First-principles data

At the DFT-r2SCAN level, B1 holmium phosphide (remark: 4f moments left out) shows a total magnetic moment of 0.00 μB per formula unit. At the DFT-r2SCAN level, orthorhombic AlZrSi (Cmcm) shows a total magnetic moment of 0.00 μB per formula unit. At the r2SCAN+rVV10 level, trigonal Ag2CaS2 (P-3m1) shows a total magnetic moment of 0.00 μB per formula unit. At the DFT-r2SCAN level, tetragonal Cu2PtMn (I4/mmm) shows a total magnetic moment of 4.38 μB per formula unit. According to DFT-PBEsol, tetragonal SnNi6Cr (P4/mmm) has a total magnetic moment of 1.81 μB per formula unit. At the DFT-r2SCAN level, FeCo6Ni (Fm-3m) shows a total magnetic moment of 14.61 μB per formula unit. According to r2SCAN+U, orthorhombic Mn3ZnO4 (Pmm2) has a total magnetic moment of 0.00 μB per formula unit. According to DFT-HSE06, Cu3TaSe3S (R3m) has a total magnetic moment of 0.00 μB per formula unit. At the HSE06+D3 level, ZnCN2 (I-42d) shows a total magnetic moment of 0.00 μB per formula unit. According to DFT-r2SCAN, hexagonal Pt3Hf5 (P63/mcm) has a total magnetic moment of 0.00 μB per formula unit. According to DFT-PBEsol, LaRh2Si2 (I4/mmm) has a total magnetic moment of 0.00 μB per formula unit. According to DFT-PBEsol, tetragonal RhFeZr2 (P4/mmm) (remark: other calculations of this phase find no net moment) has a total magnetic moment of 0.74 μB per formula unit. At the r2SCAN+U level, triclinic Cu2FeV3P6O24 (P1) shows a total magnetic moment of 5.00 μB per formula unit. At the DFT-r2SCAN level, hexagonal AlNaSi (P63/mmc) shows a total magnetic moment of 0.00 μB per formula unit. At the r2SCAN+rVV10 level, hexagonal Re3LaO12 (P63/m) shows a total magnetic moment of 0.00 μB per formula unit. At the r2SCAN+U level, orthorhombic TiMg14CaO16 (Pmmm) shows a total magnetic moment of 0.00 μB per formula unit.